Simulation summary

## NbV4Ru5 in #123
DFT-r2SCAN results
plasma energy: 3.92 eV
root mean square (RMS) electron velocity on the Fermi surface: 3.12 ×10⁵ m/s
ρ·λ: 11.7 ×10⁻¹⁶ Ω m²
smallest intraband plasma frequency: 1.65 eV
max. plasma freq.: 4.66 eV
resistivity scaling figure of merit ρλ for the best axis: 8.42 ×10⁻¹⁶ Ω m²

## Cs4Ni2Te5S in #1
DFT-HSE06 results
computed lowest direct bandgap: 1.56 eV
computed band gap in the presence of spin-orbit coupling: 1.54 eV

## Ba2MgGa2P4 in #12, lithium on the magnesium site (Li(Mg)), at the chemical potential limit most favorable to the defect
r2SCAN with HSE06 band edges results
defect formation energy at mid-gap: 0.14 eV

## 3R-ZrCl2
DFT-r2SCAN results
magnetic moment: 0.00 μ_B/atom

## La2Pt3Ag3 in #38
DFT-PBEsol results
DOS within ~0.2 eV of EF: 0.488 states/eV per atom

## Cs2Rb2PtO4 in C2/m
DFT-r2SCAN results
size of the spin moment per platinum atom with spin-orbit interaction included: 0.59 μ_B

## alpha-MoSi2 in #139
DFT-r2SCAN results
unit-cell edge length a: 3.202 Å
c-axis length: 7.819 Å
measured: a = 3.2, c = 7.861 Å (tetragonal CaC2 type)

## Nd4Si2O7Se3 in #141, T = 300 K
DFT-r2SCAN results
phononic part of the thermal conductivity: 1.3 W m⁻¹ K⁻¹
lattice thermal conductivity κ_pure of isotopically pure material: 1.4 W m⁻¹ K⁻¹
lattice contribution to the thermal conductivity with 100 nm grains: 1.1 W m⁻¹ K⁻¹
thermal diffusivity of the lattice: 0.69 mm²/s
constant-volume heat capacity: 1.95 MJ/(m³ K)
anharmonic phonon linewidth as a percentage of phonon frequency (weighted by heat capacity): 2.4

## MnCoPtAl in #216
DFT-r2SCAN results
size of the spin moment per manganese atom with spin-orbit interaction included: 3.58 μ_B
size of the spin moment per cobalt atom with spin-orbit interaction included: 1.49 μ_B
size of the spin moment per platinum atom with spin-orbit interaction included: 0.24 μ_B
net spin magnetisation including spin-orbit coupling: 5.02 μB per formula unit

## P212121 BeO2H2(101) on R-3c Al2O3(0001)
r2SCAN+rVV10 with HSE06 band edges results
VBO (BeO2H2 relative to Al2O3): -1.42 eV
CBO (BeO2H2 relative to Al2O3): -2.01 eV

## Fe3Pt5 in C2/c
DFT-r2SCAN results
D(EF): 0.50 per eV per atom

## MgZrZn2 in #123
DFT-r2SCAN results
single-crystal elastic constant C11: 168 GPa
single-crystal elastic constant C12: 17.5 GPa
single-crystal elastic constant C13: 75.7 GPa
single-crystal elastic constant C33: 124 GPa
single-crystal elastic constant C44: 82.8 GPa
single-crystal elastic constant C66: 45.6 GPa

## NaLaSn2O6 in #123
DFT-r2SCAN results
electron effective mass: 0.25 m_e

## Fe2Co5Si in #123
DFT-r2SCAN results
bulk modulus B0: 204 GPa

## AuPSe4 in #2
r2SCAN+rVV10 results
computed SOC-corrected minimum direct gap: 1.29 eV

## 2D heterostructure Mo0.75W0.25S2/MoTeSe
r2SCAN+rVV10 results
interlayer adhesion energy: 17.60 meV Å⁻²
van der Waals gap: 3.442 Å
interfacial dipole shift: -0.004 eV

## Sc6RhAg5 in #65
DFT-r2SCAN results
reflectivity for light of wavelength 450 nm: 34 %
reflectivity for light of wavelength 550 nm: 33 %
reflectivity for light of wavelength 633 nm: 49 %
reflectivity for light of wavelength 650 nm: 51 %

## DyErO2Br2 in #99
r2SCAN+rVV10 results
remark: 4f levels left out
distance to the convex hull: 1 meV atom⁻¹
theoretical density: 7.30 g/cc

## crystalline Hf3TiC4 on amorphous Al2O3 with 2 O/nm² between them
r2SCAN with HSE06 band edges results
remark: a learned potential made the glass; doubtful
Schottky barrier Φp: 4.845 eV

## Bi3Te2Se2 in #12
r2SCAN+rVV10 results
interband contribution to ε2 at 3 eV: 22
interband contribution to ε2 at 5 eV: 6.9

## rock-salt InSe in #225
r2SCAN+rVV10 results
absolute reflectance anisotropy between polarizations at 555 nm: 0 points

## CsRb3Na2I6 in #12
r2SCAN+rVV10 results
Cs-site Vzz: -5.02 ×10²¹ V/m²
quadrupole asymmetry parameter for cesium: 0.52
abs(CQ) for Cs: 0.416 MHz
highest ν_NQR(Cs): 0.087 MHz
Na-site Vzz: -0.20 ×10²¹ V/m²
quadrupole asymmetry parameter for sodium: 0.77

## CsSn2Cl5 in #140, electron transport
HSE06 + spin-orbit coupling results
Seebeck coefficient α for a doping density of 1e+18/cm³ at 900 K: -710 uV/K
Seebeck coefficient α for a doping density of 1e+19/cm³ at 900 K: -512 uV/K
Seebeck coefficient α for a doping density of 1e+20/cm³ at 900 K: -319 uV/K
Seebeck coefficient α for a doping density of 1e+21/cm³ at 900 K: -149 uV/K

## InSiSe in #166
r2SCAN+rVV10 results
distance to the convex hull: 40 meV atom⁻¹
E_coh per atom: 3.79 eV/atom
theoretical density: 4.69 g/cc

## GaGe2Si4As in Pmm2
DFT-r2SCAN results
E_form: -0.05 eV/atom

## Mg2CdS3 in #43, nitrogen on the sulfur site (N(S)), Wyck. 16b, frac. coords. 0.0 0.25 0.37
r2SCAN with HSE06 band edges results
zero-phonon line (ZPL) for electron capture at q = 0: 2.51 eV
Franck–Condon shift for electron capture at charge 0: 0.71 eV
mean phonon energy Eph for capture of an electron by the 0 charge state: 39 meV
lower-bound estimate of the Huang–Rhys parameter S for electron trapping in charge state 0: 18.4
classical barrier for nonradiative electron capture in the 0 charge state: 1.14 eV
emission peak energy for radiative electron capture in charge state 0: 1.80 eV

## Th2(BO4)(PO4) in #14
DFT-r2SCAN results
electron occupation of the 3p subshell per phosphorus atom: 1.0
barycentre of the filled part of the P 3p band referenced to the valence band edge Ev: -5.33 eV
electron occupation of the 2p subshell per oxygen atom: 4.8
barycentre of the filled part of the O 2p band referenced to the valence band edge Ev: -2.62 eV

## Pnna GeAsSe(001) grown on Fm-3m KBr(100)
r2SCAN+rVV10 results
ideal work of separation: 0.20 J m⁻²
minimum atom–atom distance between film and substrate: 3.47 Å
interface dipole (ID): 0.35 eV

## Ba2Mg6In in #12
DFT-r2SCAN results
interband contribution to ε2 at 0.5 eV: 85
interband contribution to ε2 at 0.75 eV: 60
interband contribution to ε2 at 1 eV: 38
interband contribution to ε2 at 1.25 eV: 30
interband contribution to ε2 at 1.5 eV: 22
interband contribution to ε2 at 2 eV: 16

## Tl2Ag2UTe4 in C2/m
r2SCAN+rVV10 results
energy separation to the next valence band of the same spin: 0.20 eV

## Ti4GeN2S in P-6m2
DFT-r2SCAN results
CIE 1976 lightness: 80
CIELAB red-green coordinate a*: -1
CIELAB b* (+ yellow, − blue): 9
CIELAB chroma: 10

## Ba3Mn2TiO9 in P63/mmc
r2SCAN+U results
mean Bader charge on barium atoms: 1.60 e
mean Bader charge on manganese atoms: 1.96 e
mean Bader charge on titanium atoms: 2.36 e
mean Bader charge on oxygen atoms: -1.23 e